Simulation summary

* Ba4PdBi8 in Pmm2: r2SCAN+rVV10 free-carrier plasma frequency 3.19 eV, √⟨v_F²⟩ 6.37 ×10⁵ m/s, interconnect figure of merit ρλ 36.1 ×10⁻¹⁶ Ω m², min. plasma freq. 1.22 eV, largest principal plasma frequency 4.01 eV, electrical resistivity times electron mean free path (ρ·λ) for transport along the best axis 25.5 ×10⁻¹⁶ Ω m²
* NbTa2TiC4 in No. 10: DFT (r2SCAN) free-carrier plasma frequency 6.57 eV, √⟨v_F²⟩ 7.70 ×10⁵ m/s, interconnect figure of merit ρλ 9.06 ×10⁻¹⁶ Ω m², min. plasma freq. 6.35 eV, largest principal plasma frequency 6.73 eV, electrical resistivity times electron mean free path (ρ·λ) for transport along the best axis 8.73 ×10⁻¹⁶ Ω m²
* Zn3Zr2Mg in No. 123: DFT (r2SCAN) free-carrier plasma frequency 4.41 eV, √⟨v_F²⟩ 4.86 ×10⁵ m/s, interconnect figure of merit ρλ 13.8 ×10⁻¹⁶ Ω m², min. plasma freq. 3.22 eV, largest principal plasma frequency 4.90 eV, electrical resistivity times electron mean free path (ρ·λ) for transport along the best axis 11.3 ×10⁻¹⁶ Ω m²
* ZnNi6Mo in No. 25: DFT (r2SCAN) free-carrier plasma frequency 2.66 eV, √⟨v_F²⟩ 2.02 ×10⁵ m/s, interconnect figure of merit ρλ 15.6 ×10⁻¹⁶ Ω m², min. plasma freq. 2.36 eV, largest principal plasma frequency 3.00 eV, electrical resistivity times electron mean free path (ρ·λ) for transport along the best axis 14.1 ×10⁻¹⁶ Ω m²
* NdZn3 in Pnma: DFT (r2SCAN) free-carrier plasma frequency 3.24 eV, √⟨v_F²⟩ 3.71 ×10⁵ m/s, interconnect figure of merit ρλ 18.9 ×10⁻¹⁶ Ω m², min. plasma freq. 3.18 eV, largest principal plasma frequency 3.28 eV, electrical resistivity times electron mean free path (ρ·λ) for transport along the best axis 18.8 ×10⁻¹⁶ Ω m²
* Pt2Zn3 in Fdd2: DFT (r2SCAN) free-carrier plasma frequency 5.29 eV, √⟨v_F²⟩ 7.60 ×10⁵ m/s, interconnect figure of merit ρλ 14.0 ×10⁻¹⁶ Ω m², min. plasma freq. 4.88 eV, largest principal plasma frequency 5.89 eV, electrical resistivity times electron mean free path (ρ·λ) for transport along the best axis 12.0 ×10⁻¹⁶ Ω m²
* RhFeGe2 in No. 26: DFT (r2SCAN) free-carrier plasma frequency 2.82 eV, √⟨v_F²⟩ 3.23 ×10⁵ m/s, interconnect figure of merit ρλ 22.1 ×10⁻¹⁶ Ω m², min. plasma freq. 1.67 eV, largest principal plasma frequency 3.39 eV, electrical resistivity times electron mean free path (ρ·λ) for transport along the best axis 16.5 ×10⁻¹⁶ Ω m²
* CuRhNiZr in No. 47: DFT (r2SCAN) free-carrier plasma frequency 2.72 eV, √⟨v_F²⟩ 4.19 ×10⁵ m/s, interconnect figure of merit ρλ 37.0 ×10⁻¹⁶ Ω m², min. plasma freq. 2.58 eV, largest principal plasma frequency 2.84 eV, electrical resistivity times electron mean free path (ρ·λ) for transport along the best axis 35.0 ×10⁻¹⁶ Ω m²
* Sn4Ni15Nb in No. 123: DFT (r2SCAN) free-carrier plasma frequency 1.88 eV, √⟨v_F²⟩ 3.04 ×10⁵ m/s, interconnect figure of merit ρλ 43.7 ×10⁻¹⁶ Ω m², min. plasma freq. 1.37 eV, largest principal plasma frequency 2.09 eV, electrical resistivity times electron mean free path (ρ·λ) for transport along the best axis 34.5 ×10⁻¹⁶ Ω m²
* Bi2MgSc6 in No. 189: DFT (r2SCAN) free-carrier plasma frequency 2.05 eV, √⟨v_F²⟩ 2.14 ×10⁵ m/s, interconnect figure of merit ρλ 27.8 ×10⁻¹⁶ Ω m², min. plasma freq. 1.64 eV, largest principal plasma frequency 2.68 eV, electrical resistivity times electron mean free path (ρ·λ) for transport along the best axis 17.3 ×10⁻¹⁶ Ω m²
* BiAuMg4 in No. 123: DFT (r2SCAN) free-carrier plasma frequency 4.64 eV, √⟨v_F²⟩ 8.00 ×10⁵ m/s, interconnect figure of merit ρλ 19.2 ×10⁻¹⁶ Ω m², min. plasma freq. 4.57 eV, largest principal plasma frequency 4.67 eV, electrical resistivity times electron mean free path (ρ·λ) for transport along the best axis 18.5 ×10⁻¹⁶ Ω m²
* Ga4CuIr3Sr2 in No. 115: DFT (r2SCAN) free-carrier plasma frequency 3.98 eV, √⟨v_F²⟩ 5.10 ×10⁵ m/s, interconnect figure of merit ρλ 16.5 ×10⁻¹⁶ Ω m², min. plasma freq. 3.15 eV, largest principal plasma frequency 4.33 eV, electrical resistivity times electron mean free path (ρ·λ) for transport along the best axis 13.7 ×10⁻¹⁶ Ω m²
* Zr2Si2TeS in No. 99: DFT (r2SCAN) free-carrier plasma frequency 2.38 eV, √⟨v_F²⟩ 6.15 ×10⁵ m/s, interconnect figure of merit ρλ 55.9 ×10⁻¹⁶ Ω m², min. plasma freq. 0.54 eV, largest principal plasma frequency 2.90 eV, electrical resistivity times electron mean free path (ρ·λ) for transport along the best axis 38.1 ×10⁻¹⁶ Ω m²
* Mg6YCa in No. 38: DFT (r2SCAN) free-carrier plasma frequency 4.14 eV, √⟨v_F²⟩ 5.16 ×10⁵ m/s, interconnect figure of merit ρλ 15.7 ×10⁻¹⁶ Ω m², min. plasma freq. 3.98 eV, largest principal plasma frequency 4.22 eV, electrical resistivity times electron mean free path (ρ·λ) for transport along the best axis 15.5 ×10⁻¹⁶ Ω m²
* CoBiS2 in No. 166: DFT (r2SCAN) free-carrier plasma frequency 5.16 eV, √⟨v_F²⟩ 12.3 ×10⁵ m/s, interconnect figure of merit ρλ 22.9 ×10⁻¹⁶ Ω m², min. plasma freq. 1.22 eV, largest principal plasma frequency 6.26 eV, electrical resistivity times electron mean free path (ρ·λ) for transport along the best axis 15.6 ×10⁻¹⁶ Ω m²
* Zn2FeZr3 in No. 123: DFT (r2SCAN) free-carrier plasma frequency 2.65 eV, √⟨v_F²⟩ 2.78 ×10⁵ m/s, interconnect figure of merit ρλ 21.6 ×10⁻¹⁶ Ω m², min. plasma freq. 1.29 eV, largest principal plasma frequency 3.11 eV, electrical resistivity times electron mean free path (ρ·λ) for transport along the best axis 15.9 ×10⁻¹⁶ Ω m²